Task: estimate the r2SCAN meta-GGA result for Ba(O2)F [Cm].
Answer: valence band edge splitting ΔE_v between spin channels 0.53 eV and absolute difference between majority- and minority-spin CBM energies 4.32 eV

Q: What does r2SCAN meta-GGA give for RhF4 (rhodium(IV) fluoride) [Fdd2]?
A: The valence band edge splitting ΔE_v between spin channels is 0.32 eV and the absolute difference between majority- and minority-spin CBM energies is 1.45 eV.

Q: What does r²SCAN+U give for Rb2NpCl6 [Fm-3m]?
A: The valence band edge splitting ΔE_v between spin channels is 0.68 eV and the absolute difference between majority- and minority-spin CBM energies is 0.67 eV.

Q: What does r²SCAN+U give for Cr(BF4)F [C2/c]?
A: The valence band edge splitting ΔE_v between spin channels is 4.81 eV and the absolute difference between majority- and minority-spin CBM energies is 1.61 eV.

Q: What does r²SCAN+U give for PbCo2(HPO4)(PO4)(OH)·H2O [P21/m]?
A: The valence band edge splitting ΔE_v between spin channels is 0.00 eV and the absolute difference between majority- and minority-spin CBM energies is 0.18 eV.

Q: What does r²SCAN+U give for CsV2P5O16 [Pc]?
A: The valence band edge splitting ΔE_v between spin channels is 1.76 eV and the absolute difference between majority- and minority-spin CBM energies is 1.26 eV.

Task: estimate the r²SCAN+U result for Bi2CoMnO6 [C2/c].
Answer: valence band edge splitting ΔE_v between spin channels 0.06 eV and absolute difference between majority- and minority-spin CBM energies 1.14 eV

Task: estimate the r²SCAN+U result for CrV(PO4)2F2 [P-1].
Answer: valence band edge splitting ΔE_v between spin channels 1.03 eV and absolute difference between majority- and minority-spin CBM energies 0.15 eV

Task: estimate the r²SCAN+U result for NaMn2CrF8 [Cmmm].
Answer: valence band edge splitting ΔE_v between spin channels 3.03 eV and absolute difference between majority- and minority-spin CBM energies 1.35 eV

Task: estimate the r2SCAN meta-GGA result for Sr3MgIrO6 [R-3c].
Answer: valence band edge splitting ΔE_v between spin channels 0.22 eV and absolute difference between majority- and minority-spin CBM energies 3.04 eV

Q: What does r2SCAN meta-GGA give for Na3PuV2Se6 [C2/m]?
A: The valence band edge splitting ΔE_v between spin channels is 0.78 eV and the absolute difference between majority- and minority-spin CBM energies is 1.59 eV.

Q: What does r²SCAN+U+rVV10 give for KSrMnCl6 [C2/c]?
A: The valence band edge splitting ΔE_v between spin channels is 0.43 eV and the absolute difference between majority- and minority-spin CBM energies is 2.68 eV.

Task: estimate the r2SCAN meta-GGA result for Rb3MnH8 [P63mc].
Answer: valence band edge splitting ΔE_v between spin channels 0.00 eV and absolute difference between majority- and minority-spin CBM energies 0.69 eV

Task: estimate the r2SCAN meta-GGA result for RbEuO2 [R-3m].
Answer: valence band edge splitting ΔE_v between spin channels 1.43 eV and absolute difference between majority- and minority-spin CBM energies 2.80 eV

Q: What does r2SCAN meta-GGA give for NaCrSe2 [R-3m]?
A: The valence band edge splitting ΔE_v between spin channels is 0.10 eV and the absolute difference between majority- and minority-spin CBM energies is 0.77 eV.

Q: What does r2SCAN meta-GGA give for AmHf(BO3)2 [R-3c]?
A: The valence band edge splitting ΔE_v between spin channels is 4.51 eV and the absolute difference between majority- and minority-spin CBM energies is 0.22 eV.

Q: What does r²SCAN+U give for K3Ti8O17 [Cm]?
A: The valence band edge splitting ΔE_v between spin channels is 3.01 eV and the absolute difference between majority- and minority-spin CBM energies is 0.02 eV.

Task: estimate the r²SCAN+U result for BaNiMo2O8 [R-3].
Answer: valence band edge splitting ΔE_v between spin channels 0.33 eV and absolute difference between majority- and minority-spin CBM energies 0.21 eV

Task: estimate the r2SCAN meta-GGA result for EuZr4(PO4)6 [R-3].
Answer: valence band edge splitting ΔE_v between spin channels 4.07 eV and absolute difference between majority- and minority-spin CBM energies 0.09 eV

Task: estimate the r²SCAN+rVV10 result for PdRe2O8 [P-3].
Answer: valence band edge splitting ΔE_v between spin channels 0.74 eV and absolute difference between majority- and minority-spin CBM energies 1.39 eV

Task: estimate the r²SCAN+rVV10 result for C12H14CuN4O4 [P21].
Answer: valence band edge splitting ΔE_v between spin channels 0.59 eV and absolute difference between majority- and minority-spin CBM energies 2.27 eV

Q: What does r²SCAN+rVV10 give for C14H24CuN2O10S4 [P-1]?
A: The valence band edge splitting ΔE_v between spin channels is 0.27 eV and the absolute difference between majority- and minority-spin CBM energies is 1.23 eV.

Q: What does r2SCAN meta-GGA give for La2ScVS6 [P21/c]?
A: The valence band edge splitting ΔE_v between spin channels is 0.54 eV and the absolute difference between majority- and minority-spin CBM energies is 0.90 eV.

Q: What does r²SCAN+U give for Ba2LaCrO6 [C2/m]?
A: The valence band edge splitting ΔE_v between spin channels is 0.42 eV and the absolute difference between majority- and minority-spin CBM energies is 0.85 eV.

Task: estimate the r²SCAN+rVV10 result for AmCl5 [P-1].
Answer: valence band edge splitting ΔE_v between spin channels 0.91 eV and absolute difference between majority- and minority-spin CBM energies 1.78 eV

Task: estimate the r²SCAN+U result for Ca3Cr2O8 (calcium chromate(V)) [C2].
Answer: valence band edge splitting ΔE_v between spin channels 2.12 eV and absolute difference between majority- and minority-spin CBM energies 0.92 eV

Q: What does r²SCAN+rVV10 give for K2YNpSe4 [P2/m]?
A: The valence band edge splitting ΔE_v between spin channels is 1.65 eV and the absolute difference between majority- and minority-spin CBM energies is 0.23 eV.

Q: What does r²SCAN+U give for NiCoFeO4 [Imma]?
A: The valence band edge splitting ΔE_v between spin channels is 0.66 eV and the absolute difference between majority- and minority-spin CBM energies is 0.08 eV.

Task: estimate the r²SCAN+rVV10 result for C32H22CuF2N6S4 [C2/m].
Answer: valence band edge splitting ΔE_v between spin channels 0.16 eV and absolute difference between majority- and minority-spin CBM energies 0.54 eV

Q: What does r²SCAN+U give for K3Ra2UO6 [C2/m]?
A: The valence band edge splitting ΔE_v between spin channels is 1.33 eV and the absolute difference between majority- and minority-spin CBM energies is 0.01 eV.

Q: What does r²SCAN+U give for V(SO4)2 (vanadium disulfate) [P1]?
A: The valence band edge splitting ΔE_v between spin channels is 0.78 eV and the absolute difference between majority- and minority-spin CBM energies is 0.91 eV.

Q: What does r²SCAN+U give for YCrF7 [P21/c]?
A: The valence band edge splitting ΔE_v between spin channels is 1.25 eV and the absolute difference between majority- and minority-spin CBM energies is 1.51 eV.